LiSrAs (P-6m2), on the lattice of LiBaAs | LDA | calculated bandgap energy: 0.38 eV
CaMg6Zn6 (Immm) | r2SCAN | C44: 32.8 GPa | C55: 37.3 GPa | C66: 36.9 GPa
rhombohedral lanthanum aluminate (R-3c), V_La | HSE06 | spin magnetic moment in the +2 charge state: 5 Bohr magnetons | spin magnetic moment in the +1 charge state: 4 Bohr magnetons | spin magnetic moment in the -1 charge state: 2 Bohr magnetons | spin magnetic moment in the -2 charge state: 1 Bohr magnetons | spin magnetic moment in the -3 charge state: 0 Bohr magnetons
Fm-3m silver(111) grown on Pnma germanium selenide (100) | r²SCAN+rVV10 (remark: this method failed a lab check: work of separation) | ideal work of separation: 0.897 J/m^2
K2Ti4O9 (potassium tetratitanate) (C2/m), at T = 300 K | r2SCAN | ω at 50% κ_ph accumulation (100 nm grains): 100 cm⁻¹ | ω at 90% κ_ph accumulation (100 nm grains): 413 cm⁻¹
LiTi2VN4 (R-3m), double counting: following, kelvin: 600 | PBEsol+DMFT at 600 K | magnetic-ion PDOS normalized to the total DOS at the poorer DMFT gap edge (0 when the gap is absent or determined by a wide band): 0.00 %
Pnma Ni2Si(101) on P42/mnm GeO2(100) | r²SCAN+rVV10 | minimum atom–atom distance between film and substrate: 1.62 angstrom | dipole-induced potential shift at the interface: -0.77 eV
junction between In0.1875Al0.125Ga0.6875As0.125P0.875 and Al0.0625In0.9375P grown on AlAs(001) | HSE06 + spin-orbit coupling | conduction band offset ΔE_c (positive if lower in the first layer): -0.273 eV | valence band offset ΔE_v (positive if lower in the second layer): 0.000 eV | calculated energy gap of the first layer: 1.846 eV | calculated energy gap of the second layer: 1.574 eV
Ba2SeS (R-3m), at 300 K | r²SCAN+rVV10 | intragrain lattice thermal conductivity along a for a grain size of 100 nm: 3.5 W/mK | phonon thermal conductivity in the b direction inside one 100 nm grain: 3.5 W/mK | c-axis κ_ph within one 100 nm crystallite: 3.4 W/mK
NaLaTi2O6 (sodium lanthanum titanate) (Cmmm) | DD-RSH-CAM with spin-orbit coupling | calculated E_g^dir − E_g (DD-RSH-CAM): 0.02 eV
Zr4CoAu (P4/mcc) | r2SCAN | Zr 4d PDOS at E_F (states/eV/Zr atom): 1.01 | Co 3d PDOS at E_F (states/eV/Co atom): 0.70 | Au 5d PDOS at E_F (states/eV/Au atom): 0.090
Ca3Te2 (R-3m) | r²SCAN+rVV10 | C_abs/V of a small sphere in water (400–700 nm): 6.1 μm²/μm³ | C_abs/V of a small sphere in water (700–1350 nm): 14 μm²/μm³
monolayer ZrS2 on TiSe2 | r²SCAN+rVV10 | ideal work of separation (unrelaxed): 0.246 J/m^2 | out-of-plane spacing between the 2D layer and the electrode: 3.32 angstrom | work function Φ of the contact: 5.515 eV | change in E_vac after adding the 2D layer: 0.025 eV
CoCu4 (P42/m) | r2SCAN | density of electronic states g(E) within roughly 0.4 eV on either side of the Fermi level: 0.458 states/eV per atom | spin polarization near E_F: -39.44 % | maximum local spin moment: 1.783 Bohr magnetons
TlHoSe2 (R-3m), at 300 K | r²SCAN+rVV10 | frequency ω at which the normalized cumulative κ_L reaches 50%: 38 cm⁻¹ | frequency ω at which the normalized cumulative κ_L reaches 90%: 144 cm⁻¹
NaMnI4 (C2/m) | r²SCAN+U+rVV10 | V_zz(Na): 0.33 ×10²¹ V/m² | asymmetry parameter η of the Na EFG tensor: 0.86 | magnitude of C_Q(Na): 0.825 MHz | highest ν_NQR(Na): 0.460 MHz | V_zz(Mn): -1.38 ×10²¹ V/m² | asymmetry parameter η of the Mn EFG tensor: 0.39
Li2CdNiF6 (R3) | r²SCAN+U | depth of the other spin channel's band edge below the valence band maximum: 0.06 eV | E_CBM(opposite spin) − E_CBM: 0.07 eV
Cs2SrCaF6 (P4/mmm) | r2SCAN | electron DOS effective mass: 0.46 m_0 | conduction-band effective DOS at 300 K: 7.9e+18 cm^-3 | energy difference between the first and second conduction bands: 0.97 eV | hole effective mass m_h*: 1.6 m_0 | hole DOS mass m_dh: 15 m_0 | effective valence band density of states (300 K): 1.4e+21 cm^-3
amorphous Ge50Sb20S30 | r²SCAN+rVV10 (remark: a learned potential made the glass; this method failed its lab check; its conductivities tend to be low) | Allen–Feldman (AF) thermal conductivity at T = 300 K: 0.220 W/mK | thermal diffusivity α at 300 K: 0.143 mm²/s
2H-tungsten diselenide, sheared by +1.5% between the [11-20] and [0001] axes | PET-OMAD-S+D3(BJ) (machine-learned potential) | minimum optical phonon frequency ω_min at the Γ point (imaginary modes negative): 28.62 cm⁻¹
SrSc2Te4 (Pnma) | r²SCAN and r²SCAN+rVV10 | ion-clamped dielectric constant: 9.66 | ionic dielectric constant ε_ion: 9.15 | optical index n: 3.11 | double refraction: 0.168 | normal-incidence reflectance below the band gap: 0.263 | electronic polarisability: 38.0 Å³ per formula unit
LiMo3O(PO4)3 (P21/m) | r²SCAN+U | maximum local magnetic moment: 1.75 Bohr magnetons | μ_0M_s: 0.09 T | E(lowest non-FM order) − E(FM): -2 meV per magnetic atom
MgSnN2 (Pna21), interstitial Sn | r²SCAN with HSE06 band edges (remark: further charges may be stable) | charge-state transition level (0/+) referenced to the VBM: 2.24 eV | charge-state transition level (0/+) under the CBM: 0.03 eV
Na3AsS3 (sodium thioarsenite) (P213) | r2SCAN | compression modulus: 25 GPa